{"formula": "HgTe", "sg": "F4̄3m", "xc": "DFT-PBEsol", "bulk modulus [GPa]": 42, "measured": "bulk modulus = 43 GPa (zincblende)"}
{"formula": "bcc W", "xc": "DFT-PBEsol", "N(E) within ~0.4 eV of E_F [states/eV per atom]": 0.496, "arithmetic mean of the Voigt and Reuss shear moduli [GPa]": 156.5, "polycrystalline Young's modulus (Hill) [GPa]": 404.7, "elastic constant C11 [GPa]": 546.2, "elastic constant C12 [GPa]": 215.2, "elastic constant C44 [GPa]": 150.8, "measured": "shear modulus = 150 GPa, Young's modulus = 400 GPa (wire), C11 = 501 GPa (cubic, single crystal, 293 K), C12 = 204.5 GPa (single crystal, 300 K, adiabatic), C44 = 151.5 GPa (single crystal)"}
{"formula": "Ga₂Se₃", "sg": "C2/m", "xc": "DFT-HSE06", "calculated smallest direct band-gap energy E_g,dir [eV]": 0.25, "mass per unit volume [g/cm3]": 5.45, "ΔE vs. competing phases [meV per atom]": 155, "measured": "Ga2Se3 (α, sphalerite, F-43m): smallest direct gap = 2.1 eV"}
{"formula": "Pt₃Ga/Ru(0001) slab strained by −1.5% and held at 250 °C", "xc": "VASP (RPBE)", "lowest exchange energy E_ex with the second layer [eV]": 1.06, "adsorption energy of CO [eV]": -0.896, "metal–adsorbate stretching frequency of CO adsorbed atop [cm-1]": 457, "C-O bond stretching frequency of CO in the on-top position [cm-1]": 2072}
{"formula": "HfTeS", "sg": "P3m1", "xc": "r2SCAN+rVV10", "E_f [eV/atom]": -1.37}
{"formula": "Cs₃Rb₂Br₂Cl₃", "sg": "P4/mmm", "xc": "r2SCAN+rVV10", "magnetization M [Bohr magnetons per atom]": 0.00}
{"formula": "MgZnTe₂", "sg": "P4̄m2", "case": "+0.5% equibiaxial strain in (001)", "xc": "DFT-HSE06", "calculated energy band gap [eV]": 2.47}
{"formula": "IrRhAl₂", "sg": "P4/mmm", "xc": "DFT-PBEsol", "N(E) within ~0.2 eV of E_F [states/eV per atom]": 0.295, "average Fermi velocity [10⁵ m/s]": 4.522, "arithmetic mean of the Voigt and Reuss shear moduli [GPa]": 103.2, "polycrystalline Young's modulus (Hill) [GPa]": 269.3, "elastic constant C11 [GPa]": 385.4, "elastic constant C12 [GPa]": 124.1}
{"formula": "CsNiBr3", "sg": "P63/mmc", "xc": "r2SCAN+rVV10", "mass per unit volume [g/cm3]": 4.82, "ΔE vs. competing phases [meV per atom]": -44, "E_coh [eV/atom]": 3.31}
{"formula": "LaTaON₂", "sg": "Pmc2₁", "xc": "r2SCAN, harmonic", "r2SCAN frequency of the lowest optical mode at Γ (negative values denote imaginary frequencies) [cm-1]": 67, "max. phonon frequency at q = 0 (r2SCAN, without NAC) [cm-1]": 925, "minimum r2SCAN phonon frequency at cell-doubling zone-boundary points (negative if imaginary) [cm-1]": 38, "largest imaginary phonon frequency (r2SCAN, given as negative, 0 if none) [cm-1]": 0, "maximum phonon frequency (r2SCAN) [cm-1]": 952, "average phonon frequency (r2SCAN) [cm-1]": 327}
{"formula": "Ba(N₃)F", "sg": "P6₃/mmc", "xc": "DFT-r2SCAN", "E_f [eV/atom]": -1.37}
{"formula": "SrCaGa₈", "sg": "Cmmm", "xc": "DFT-PBEsol", "bulk modulus [GPa]": 59}
{"formula": "ScInN₂", "sg": "P4̄m2", "xc": "PET-MAD-S 1.6 (machine-learned potential)", "remark": "without LO-TO splitting", "highest Γ-point phonon frequency [cm-1]": 585}
{"formula": "Re₂RuB", "sg": "Cmcm", "xc": "DFT-r2SCAN", "mass per unit volume [g/cm3]": 16.59, "ΔE vs. competing phases [meV per atom]": 47, "E_coh [eV/atom]": 7.08, "DOS(E_F) [per eV per atom]": 0.58}
{"formula": "Bi₂InSbTe₆", "case": "two-dimensional (2D) nanosheet, under an in-plane biaxial strain of +1%", "xc": "DFT-PBE", "E(ε) − E(0) [meV per atom]": 1.130, "mean normal membrane stress (tension positive) [N/m]": 0.652}
{"formula": "Li₂CaAu₄", "sg": "I4/mmm", "xc": "DFT-r2SCAN", "magnetization M [Bohr magnetons per atom]": 0.00}